triclinic Sr2Ru3O10(201) surface in No. 2, RuO6 (out of Ru2O10) termination above O and, on the other side, RuO4 (out of Ru2O10) termination above O by r²SCAN -> averaged surface energy E_surf 1.03 J/m², azimuthally averaged mean surface stress (tensile > 0) 0.8 N/m
monoclinic Li2VOF4 in No. 9 by r²SCAN+U -> hull distance 7 meV per atom, mass density 3.18 g/cc
CaLaRh4Ge4 in P4/mmm by r²SCAN -> 5d orbital population per La atom (occupied states) 2.1, La 5d-band center vs. E_F (occupied states) -2.97 eV, 4f orbital population per La atom (occupied states) 0.2, La 4f-band center vs. E_F (occupied states) -2.22 eV, 4d orbital population per Rh atom (occupied states) 8.4, Rh 4d-band center vs. E_F (occupied states) -3.06 eV
triclinic BiAlBr6 in No. 2 by r²SCAN+rVV10 -> shear modulus G 6.5 GPa, E-modulus 16.8 GPa, Poisson's ratio 0.28, mass density 4.57 g/cc, bulk modulus 12.5 GPa, elastic anisotropy index Aᵁ 1.1
tetragonal ScAsSe in No. 139 by r²SCAN -> unscreened Drude plasma frequency ħω_p 4.79 eV, minimum principal-axis bare plasma energy ħω_p,min 0.55 eV, lowest plasmon energy 18.79 eV, solar absorptance of an opaque sample 46 %, spectral width of the hyperbolic regime 0.79 eV
rhombohedral HfPtGa6 in No. 166 by r²SCAN -> CIELAB lightness 80, CIE 1976 a* coordinate 0.00, b* coordinate in CIELAB colour space -4, CIELAB chroma 4
tetragonal Cs3Sr2Cl7 in No. 139 by r²SCAN+rVV10 -> hull distance 35 meV per atom, E_coh 3.90 eV atom⁻¹, mass density 3.07 g/cc
orthorhombic La2NBr2F in No. 72, O_N defect, in the growth that favours it most by r²SCAN with HSE06 band edges (remark: further charges may be stable) -> formation energy with the Fermi level at midgap -1.43 eV
tetragonal Sc2Rh5GeB2 in No. 127, conduction electrons by HSE06 with spin–orbit coupling -> 300 K Seebeck coefficient when doped to 1e+18 carriers per cubic centimeter -11 μV/K, 300 K Seebeck coefficient when doped to 1e+19 carriers per cubic centimeter -11 μV/K, 300 K Seebeck coefficient when doped to 1e+20 carriers per cubic centimeter -11 μV/K, 300 K Seebeck coefficient when doped to 1e+21 carriers per cubic centimeter -9 μV/K
Au3Zn in Cmce by r²SCAN -> reflectance (λ = 450 nm) 59 %, reflectance (λ = 550 nm) 65 %, reflectance (λ = 633 nm) 81 %, reflectance (λ = 650 nm) 83 %
Na5Tm4Si4O16F in I-4 by r²SCAN -> maximum squared thickness-shear coupling factor 0.6 %, maximum e_31,f 0.37 C m⁻², maximum energy harvesting figure of merit 1.2 GPa
orthorhombic Rb2Mo2O7 in No. 40 by r²SCAN -> r2SCAN-calculated gap in the absence of spin-orbit effects 3.77 eV
C4H16Ga2MnN4S4 in C2/c by r²SCAN+rVV10 -> hull distance 69 meV per atom, E_coh 3.92 eV atom⁻¹, mass density 2.26 g/cc
orthorhombic Cs2Mg2SiSe(001) surface in No. 51 by r²SCAN+rVV10 -> surface semilocal ionization energy 1.29 eV, depth of the conduction band minimum below the vacuum level in semilocal DFT 0.57 eV
orthorhombic GaAlO3 in No. 33 by r²SCAN -> electron effective mass along [001] 0.34 mₑ, m_e*[100] 0.34 mₑ, m_e*[010] 0.34 mₑ
amorphous Al76Si24 oxynitride with 23% N by r²SCAN with HSE06's shift (remark: a learned potential made the glass) -> calculated optical band gap (Tauc) 4.978 eV, refractive index n at λ = 633 nm 1.741
tetragonal HfVGe in No. 129 by GGA-PBEsol -> mass density 10.41 g/cc, average distance from each atom to its closest neighbor 2.612 Å, lattice constant a 3.658 Å, lattice constant c 7.204 Å, ⟨d⟩ from the Ge site to its 9 NNs 2.655 Å
cubic NiAlGe in No. 216 by DFT-LDA -> mean atomic volume 14.0 Å3/atom
rhombohedral Ba3Sc4O9 in No. 166, V_Sc defect, site 6c at 0 0 0.28, in the growth that favours it most by r²SCAN with HSE06 band edges (remark: further charges may be stable) -> formation energy (charge -3, Fermi level at VBM) 8.57 eV
monoclinic YScNi2Bi2 in No. 6 by r²SCAN -> hull distance 11 meV per atom, E_coh 4.39 eV atom⁻¹, mass density 8.74 g/cc, E_form (SOC) -0.677 eV atom⁻¹
rhombohedral MnCr2GeTe6 in No. 146 by r²SCAN+rVV10 -> free-carrier plasma frequency 1.82 eV, r.m.s. Fermi speed 3.40 ×10⁵ m/s, bulk resistivity × electron mean free path 52.9 ×10⁻¹⁶ Ω m², ω_p,min 1.72 eV, ω_p,max 2.00 eV, electrical resistivity times electron mean free path (ρ·λ) for transport along the best axis 44.1 ×10⁻¹⁶ Ω m²
MgRuGe4 in I4/mcm by r²SCAN -> heat of formation -0.15 eV atom⁻¹
tetragonal Cs2IrCl4Br2 in No. 139, Sb_Ir defect, 1 in 4 by r²SCAN -> electronic DOS in a window of about ±0.4 eV centered on the Fermi energy 0.502 states/eV per atom, spin polarization near E_F -37.29 %, net spin magnetic moment per cell 2 μ_B, largest atomic spin magnetic moment 0.417 μ_B
Cmcm HfSi2(010) on I4/mmm In(001) by r²SCAN+rVV10 -> shortest distance across the interface 2.68 Å
rhombohedral CdZnTeSe in No. 160 by HSE06 with spin–orbit coupling -> intrinsic carrier conc. (T = 900 K) 2.7e+15 cm⁻³
orthorhombic Li2Ga2GeS6 in No. 43 by Pollmann-Büttner model on r²SCAN+rVV10, with the ions' screening -> phonon-screened direct-exciton binding energy E_b 0.1328 eV, phonon-screened direct exciton radius 6.9 Å
rhombohedral BaMn(BO3)2 in No. 148 by r²SCAN+U -> Pugh's ductility index (B/G) 2.36, longitudinal acoustic velocity 6.44 km/s, transverse sound velocity 3.35 km/s, average sound speed v_avg 3.75 km/s, θ_D 490 K, minimum lattice contribution to the thermal conductivity 1.4 W/(m K)
TiCu2Al/In2AsP(001) stack by r²SCAN -> γ_int 0.72 J/m²
half-Heusler ScPtSb(100) surface, Pt termination above ScSb, from the bulk band edges by HSE -> surface ionization potential (IP) 4.17 eV
trigonal KSnSb in No. 156, temperature: 600, bands: hse06, carriers: electrons, doping: 19 by strained cells' stresses (r²SCAN) -> longitudinal modulus C_L as entered in AMSET 42 GPa
monoclinic Cd2(SO4)(OH)2 in No. 15, Mg_Cd defect, in the growth that favours it most by r²SCAN with HSE06 band edges -> formation energy (charge 0, Fermi level at VBM) 0.12 eV
W5Mo3 in P4/mmm, neutral W vacancy (site 1 of 3), 32-atom cell, Mo-rich by r²SCAN+rVV10 -> formation energy E_f 3.51 eV